Computed values

Ta4NbV3W4Mo4 (Amm2) by PET-MAD-S 1.6 (machine-learned potential) → cell volume 513.1 Å³, number of formula units Z 2
hexagonal-diamond Ge by DFT-LDA → cell volume 87.25 Å³, number of atoms in the cell 4
ZrPd6Pt2 (Immm) by DFT (PBEsol) → cell volume (Z = 2) 272.0 Å³, volume per atom 15.11 Å³
hexagonal Y2S3 (No. 176) by r2SCAN meta-GGA → cell volume 893.1 Å³, number of atoms in the cell 30
cubic Si3Bi4 (No. 215) by DFT (PBEsol) → cell volume 213.2 Å³, number of formula units Z 1
tetragonal MgFeGa (No. 91) by r2SCAN meta-GGA → cell volume (12 atoms) 184.7 Å³
hexagonal Ba3Y (No. 187) by SevenNet-0 (machine-learned potential) → cell volume 208.2 Å³, number of formula units Z 1
SiO2 (P212121) by PET-OMat-S (machine-learned potential) → cell volume (24 atoms) 367.7 Å³
monoclinic Na2Ti3O7 (No. 11) by revPBE+D3 → cell volume (24 atoms) 289.2 Å³, volume per atom 12.05 Å³
Y2GaAs (Cmcm) by r2SCAN meta-GGA → cell volume (Z = 4) 392.5 Å³
rhombohedral PbSiPAs (No. 160) by DFT-LDA → cell volume (hexagonal axes, Z = 3) 270.9 Å³
L1₁-ordered PtCu by DFT (PBE) → cell volume (hexagonal axes) 83.98 Å³, number of formula units Z 3, volume per atom 14.00 Å³